{"compound": "Ba2In2Se5", "space_group": "Pbca", "system": "temperature: 300", "method": "DFT (PBEsol)", "share of the heat-carrying phonons' scattering that is by four-phonon collisions at 300 K by the Boltzmann equation in PBEsol [%]": 7.0, "free path beyond which half of the heat is carried at 300 K by the Boltzmann equation in PBEsol [nm]": 25.1}